Simulation summary

intermetallic Ta2VRe2 (space group I4/mmm, #139)
functional: r²SCAN
density: 16.74 g/cc
signed distance to the hull of all other phases (positive above): 67 meV atom⁻¹
energy of cohesion: 7.43 eV/atom
D(E_F): 0.28 per eV per atom

a-Sn0.65In0.35O1.825
functional: r2SCAN+rVV10
remark: a learned potential made the glass
density: 6.69 g/cc